Computed values

## 3R-MoSeS (space group R3m)
DFT-r2SCAN results
Fröhlich-model mass m* of valence-band holes: 0.82 m₀
electron effective mass in the Fröhlich model: 0.65 m₀

## HfZrO4 (hafnium zirconate) (space group P21, monoclinic)
DFT-r2SCAN results
Fröhlich-model mass m* of valence-band holes: 2.3 m₀
electron effective mass in the Fröhlich model: 2.6 m₀